Calculated properties

According to r2SCAN meta-GGA, Na2Mg(CO3)2 (space group R-3) has an average phonon frequency of the Na atoms of 189 cm^-1, an average phonon frequency of the Mg atoms of 319 cm^-1, an average phonon frequency of the C atoms of 1022 cm^-1 and an average phonon frequency of the O atoms of 512 cm^-1. According to r2SCAN+U, Sr6UO8 (space group Fm-3m) has an average phonon frequency of the Sr atoms of 139 cm^-1, an average phonon frequency of the U atoms of 135 cm^-1 and an average phonon frequency of the O atoms of 315 cm^-1.